Task: estimate the G0W0 with the Wannier-Mott model (from r2SCAN) result for Ag3PTe4 (space group Pmn21) (remark: with the binding by the Wannier-Mott model).
Answer: theoretical G0W0+BSE optical gap 0.52 eV and lowest direct excitonic transition energy from G₀W₀ and the Bethe–Salpeter equation 0.52 eV